| Crystal | Symmetry | Case | Method | Mean electron mass [m_e] |
|---|---|---|---|---|
| SnSr2I6 | C2/m, #12 | two-dimensional structure, 1-layer slab | HSE06+D3 | 0.49 |
| UO3 | Pm-3m, #221 | - | DFT (r2SCAN) | 21.00 |
| Bi2Ba2S5 | C2/m, #12 | - | r²SCAN+rVV10 | 0.41 |
| Cs3Na2SnP3 | Cmce | - | r²SCAN+rVV10 | 0.79 |
| BaSiN2 | Cmce, #64 | - | DFT (r2SCAN) | 0.98 |
| ZnNi3O7 | R-3, #148 | (0001) biaxial strain, ε = -1% | DFT (r2SCAN) | 1.44 |
| KAlGeO4 | I-4 | - | hybrid DFT (HSE06) | 0.47 |
| VGaO3 | P63/mmc, #194 | - | r²SCAN+U | 2.40 |